r²SCAN+rVV10 gives an Au (100) contact to single-layer TiS₃ an unrelaxed W_sep of 0.699 J/m2, a height of the monolayer above the substrate surface of 2.707 Å, a WF of the contact of 5.149 eV and a vacuum-level shift ΔE_vac upon sheet adsorption of -0.166 eV.
r2SCAN meta-GGA gives tetragonal Ti₂Fe₃ [I4/mmm] a reflection dip wavelength λ_dip of 480 nm and a R_min at the reflectivity dip of 50 %.
r2SCAN meta-GGA predicts that orthorhombic MgB₂C₂ [Pnnm] has a hole mass parallel to the c-axis of 0.66 mₑ, a hole effective mass along the a axis of 0.69 mₑ and a m_h* along b of 2.3 mₑ.
AM05 gives rhombohedral ordered MgS₀.₅Te₀.₅ [R3m] (biaxial ε_∥ = +1.5%, (0001) plane) an energy relative to the unstrained structure of 3.018 meV per atom and a mean in-plane stress σ_∥ (positive = tensile) of 1.107 GPa.
HSE06 hybrid DFT gives monoclinic K₃NaSe₄O₁₀ [Pm] a computed bandgap of 2.93 eV.
HSE06 hybrid DFT gives the (114) surface plane of tetragonal Mg₄TeSe₂S [P4̄m2] (terminated by Mg₂Se over TeS, from the bulk band edges) a CBM depth below vacuum of 3.21 eV.
PET-MAD-S 1.6 (machine-learned potential) gives tetragonal Ba₂CdSe₂F₂ [P4̄m2] (remark: without LO-TO splitting) a highest optical phonon frequency at Γ of 285 cm-1.
r²SCAN+SOC predicts that hole carriers in orthorhombic Al₂O₃ [Pna2₁] (remark: The holes are so heavy that they may hop rather than move in bands, which the calculation assumes) has a (S²σ/τ)_max at T = 300 K of 12 ×10¹⁰ W/(m K² s), a (S²σ/τ)_max at T = 600 K of 13 ×10¹⁰ W/(m K² s) and a (S²σ/τ)_max at T = 900 K of 12 ×10¹⁰ W/(m K² s).
r²SCAN+rVV10 gives tetragonal SrCuBiSb [P4/nmm] an average Bader volume of Sr of 19.8 Å3, an average Bader volume of Cu of 15.9 Å3, an average Bader volume of Bi of 38.1 Å3 and an average Bader volume of Sb of 34.0 Å3.
r2SCAN meta-GGA gives trigonal SrMgCu₂Ga₂ [P3̄m1] an EFG tensor eigenvalue V_zz for Ga of 4.51 ×10²¹ V/m², an asymmetry parameter of the electric field gradient at Ga of 0.00, a magnitude of e²qQ/h at the Ga site of 18.7 MHz and a highest nuclear quadrupole resonance frequency of gallium of 9.33 MHz.
HSE06 hybrid DFT gives monoclinic TaMo₂CN₂ [Cm] a computed bandgap of 0.00 eV.
r²SCAN+SOC predicts that MgNi2H3 [Cmce] (remark: The undoped crystal's own electrons and holes change the coefficient by 10 μV/K or more up to 10²⁰ per cm³ at 300 K, up to 10²¹ at 600 K and up to 10²¹ at 900 K, and the second set's often at heavier doping and lower temperature too. Those values hang on the overlap, and on giving electrons and holes the same relaxation time. r2SCAN can close a real gap) has a Seebeck coefficient α at 300 K without doping of 0 μV K⁻¹, a Seebeck coefficient α at 600 K without doping of 2 μV K⁻¹ and a Seebeck coefficient α at 900 K without doping of 2 μV K⁻¹.
r2SCAN meta-GGA predicts that B20 RuGe [P213] (at 600 K) has a lattice thermal conductivity of 4.4 W m-1 K-1, a lattice thermal conductivity κ_l in the absence of isotopic disorder of 4.5 W m-1 K-1, a polycrystalline lattice thermal conductivity (100 nm grain size) of 3.4 W m-1 K-1, a lattice thermal diffusivity of 1.6 mm²/s, an isochoric heat capacity per unit volume of 2.84 MJ/(m³ K) and a heat-capacity-weighted phonon–phonon linewidth in per cent of frequency of 1.6.
r2SCAN meta-GGA predicts that orthorhombic Y₂Ni₂Si₃ [Cmcm] has an average Bader volume of Y of 14.4 Å3, an average Bader volume of Ni of 14.3 Å3 and an average Bader volume of Si of 19.3 Å3.
r2SCAN meta-GGA predicts that monoclinic YbNbF₇ [P2₁/m] has a mean Bader charge on ytterbium atoms of 2.13 e, a mean Bader charge on niobium atoms of 2.94 e and a mean Bader charge on fluorine atoms of -0.73 e.
r²SCAN+rVV10 gives triclinic C₁₀H₁₂MoO₂S₄ [P1̄] a Mo 4d electron count per atom (filled states) of 5.0, an occupied Mo 4d band center relative to the valence band maximum of -2.79 eV, a H 1s electron count per atom (filled states) of 0.6, an occupied H 1s band center relative to the valence band maximum of -5.20 eV, a C 2p electron count per atom (filled states) of 2.7 and an occupied C 2p band center relative to the valence band maximum of -5.30 eV.
BEEF-vdW gives rhombohedral KRhS₂ [R3m] a bulk modulus K of 62 GPa.
r²SCAN+rVV10 gives monoclinic Na₂PbUTe₄ [P2/m] an E(VB) − E(VB−1) in the spin channel of the valence-band maximum of 0.15 eV.
PBEsol+SOC predicts that tetragonal Mn₂OSe [I4̄2d] (remark: not the ground state) has a magnetic moment per atom of 2.48 Bohr magnetons per atom.
HSE06 hybrid DFT gives Pm substituting for Cd (PmCd) in orthorhombic ordered Cd₀.₅Zn₀.₅Se [Pmn2₁] (remark: 4f levels left out) a (+/0) CTL above the VBM of 1.83 eV and a (+/0) CTL below the CBM of 0.02 eV.
DFT-LDA predicts that monoclinic InAl₂NAs₂ [Cm] (pressure: 8 GPa) has a N(E) within ~0.2 eV of E_F of 0.087 states/eV per atom.
r²SCAN+SOC gives tetragonal Be₂CuAlTe₄ [I4̄2m] (pressure: 1.5 GPa) a volume of 24.4 Å³/atom.
r²SCAN+rVV10 predicts that a film of hexagonal Zn (0001) on rhombohedral FeBO₃ (0001) has a shortest interfacial contact distance of 2.04 Å and an interface dipole Δ of -1.97 eV.
r²SCAN+rVV10 predicts that Mg4ZnSe5 [R3m] has a first-order pressure coefficient of the electronic gap of 71.0 meV/GPa, a computed V(dE_g/dV) of -3.80 eV, a computed rate of change of the minimum vertical gap with the natural logarithm of volume of -3.80 eV and a bulk modulus B of 53.5 GPa.